At the r²SCAN level, CoNiSi4 (space group P4/mmm) shows a unit-cell volume of 75.76 Å³ and a number of atoms in the cell of 6.

At the r2SCAN+D4 level, MoNCl (space group Pmmn) shows a volume of the unit cell of 99.30 Å³ and a number of atoms in the cell of 6.

At the GGA-PBE level, Li₂BaSi (space group Pmmn) shows a cell volume of 198.3 Å³ and a number of formula units Z of 2.

According to r²SCAN, La₆Cu₂SiGeSe₁₄ (space group P3) has a unit cell volume of 620.1 Å³ and a number of formula units Z of 1.

At the MACE-MPA-0 (machine-learned potential) level, Mg4S2SeTe (space group Cm) shows a unit cell volume (16 atoms) of 431.0 Å³.

According to GGA-PBEsol, CsRbCa₂Sb₂ (space group P4mm) has a volume of the conventional unit cell (6 atoms) of 245.5 Å³ and a volume per atom of 40.91 Å³.

According to rVV10, α-tin has a volume of the conventional unit cell of 299.0 Å³ and a number of atoms in the cell of 8.

At the SevenNet-0 (machine-learned potential) level, GeO₂ (germania) (space group Fddd) shows a volume of the unit cell (Z = 16) of 812.0 Å³.